First-principles data

[r2SCAN] antiperovskite ZnCo3N: E_above_hull = 0.0 meV/atom, atomisation energy per atom = 4.14 eV per atom, density of states at the Fermi energy = 0.50 per eV per atom, γ_band = 5.85 mJ/(mol K²), D_calc = 8.27 g cm⁻³